| Formula | Space group | System | Functional | Remark | Complex binding energy for EF at the VBM (> 0 is attractive) [eV] |
|---|---|---|---|---|---|
| α-quartz SiO2 | #154 | Hf_{Si}–Al_{Si} | HSE06 | the host may rearrange around Al_Si–Hf_Si(+1) | 0.03 |